Simulation summary

Task: estimate the r²SCAN result for Hf5 N5 O2 in C2/m, no. 12.
Answer: magnetization M 0.00 μ_B/atom

Q: What does r²SCAN give for Ca1 Cs2 F6 Rb1 in Fm-3m, no. 225?
A: The magnetization M is 0.10 μ_B/atom.

Q: What does GGA-PBEsol give for Pt2Pd2Ni2AlGa in Pmmm (1 + 1 superlattice)?
A: The magnetization M is 0.12 μ_B/atom.

Task: estimate the r²SCAN result for Fe1 Mn3 in Pmmm, no. 47.
Answer: magnetization M 1.39 μ_B/atom

Task: estimate the r2SCAN+U result for MgMnUO6 in P42nm.
Answer: magnetization M 0.33 μ_B/atom

Q: What does r²SCAN give for RhPt6Ag in P4/mmm?
A: The magnetization M is 0.37 μ_B/atom.

Q: What does DFT-LDA give for Cu2As2O7 in C2/m (remark: doubtful: the run may have ended in a false, metastable or unconverged electronic or spin state)?
A: The magnetization M is 0.00 μ_B/atom.

Q: What does r2SCAN+rVV10 give for Hg2CdS3 in Cmc21?
A: The magnetization M is 0.00 μ_B/atom.